Calculated properties

Ba4PbTe5 (I4/mmm, No. 139) was studied in HSE, where its volume of the conventional unit cell (20 atoms) equals 838.6 Å³. ordered CdSe0.5Te0.5 (P-4m2, No. 115) was studied in Stillinger-Weber (force field), where its volume of the conventional unit cell (4 atoms) equals 122.9 Å³.